Calculated properties

PdGeTe in F-43m by DFT (PBEsol) (remark: doubtful) => electrical resistivity at 300 K 23 uOhm cm
WP2 in C2/m by DFT (r2SCAN) => electrical resistivity at 300 K 50 uOhm cm
PdAlO2 in P63/mmc by DFT (PBEsol) => electrical resistivity at 300 K 3 uOhm cm
tetragonal Cu₂NbSi₄Zr in #99 by DFT (r2SCAN) => electrical resistivity at 300 K 21 uOhm cm
trigonal AsPt in #164 by DFT (PBEsol) => electrical resistivity at 300 K 10 uOhm cm
Na2Sr2N in P-3m1 by DFT (PBEsol) => electrical resistivity at 300 K 11 uOhm cm
orthorhombic AuLaSi in #51 by DFT (r2SCAN) => electrical resistivity at 300 K 48 uOhm cm
YZnP in P-6m2, on the lattice of YCuP by DFT (PBEsol) (remark: doubtful) => electrical resistivity at 300 K 38 uOhm cm
tetragonal Cu₆P₅Sr₂ in #139 by DFT (r2SCAN) => electrical resistivity at 300 K 37 uOhm cm
TaNb2TiN4 in P3m1 by DFT (r2SCAN) => electrical resistivity at 300 K 54 uOhm cm
ZrW2N3 in R32 by DFT (r2SCAN) => electrical resistivity at 300 K 48 uOhm cm
Zr2SnC MAX phase in P63/mmc by DFT (r2SCAN) => electrical resistivity at 300 K 17 uOhm cm
hexagonal B₃Pd in #187 by DFT (r2SCAN) => electrical resistivity at 300 K 19 uOhm cm
hexagonal Al₃Hf₂Nb₂ in #191, on the lattice of Hf2Zr2Al3 by DFT (r2SCAN) => electrical resistivity at 300 K 80 uOhm cm
cubic AuDyIrLu in #216 by DFT (r2SCAN) => electrical resistivity at 300 K 12 uOhm cm
Mg2Sc2Ag3 in R-3m by DFT (PBEsol) => electrical resistivity at 300 K 28 uOhm cm